Computed values

crystal, space group, method, result
monoclinic ZnV2Se4, C2/m, PET-OMat-S (machine-learned potential), unit cell volume (Z = 2) 265.2 Å³; volume per atom 18.94 Å³
anatase HfO2, -, r2SCAN0, unit cell volume (Z = 4) 163.5 Å³; volume per atom 13.63 Å³
hexagonal MgPbS2, P63mc, r2SCAN+rVV10+SOC, unit cell volume 203.5 Å³; number of atoms in the cell 8
HfZr4Hg, P4/mmm, rMS-RPBEl, unit cell volume (6 atoms) 134.5 Å³; volume per atom 22.41 Å³
tetragonal LiCd, P4/mmm, PBE, unit cell volume (2 atoms) 36.85 Å³; volume per atom 18.43 Å³
monoclinic RbTlBeF4, P21/m, r²SCAN, unit cell volume 252.1 Å³; number of formula units Z 2
triclinic Li3(NO2)(NO3)2, P1, r2SCAN+D4, unit cell volume 142.9 Å³; number of formula units Z 1
trigonal Hf3AuZn2, P-3m1, PBEsol, unit cell volume (Z = 1) 107.7 Å³
hexagonal Pd3Bi2, P-6m2, r²SCAN, unit cell volume 104.5 Å³; number of formula units Z 1
Rb6Tl3As2P, C2, PBEsol, unit cell volume (Z = 2) 916.6 Å³
monoclinic Ga2Si2O7, C2/m, TPSS, unit cell volume (Z = 2) 232.1 Å³
PtCu2, P-3m1, MEAM (force field), unit cell volume 39.74 Å³; number of formula units Z 1; volume per atom 13.25 Å³